First-principles data

Formula & Symmetry & Functional & r2SCAN saturation magnetization μ_0M_s [T] \\
\hline
Sr-Mn-Bi compound SrMnBi2 & No. 139 & r²SCAN & 0.00 \\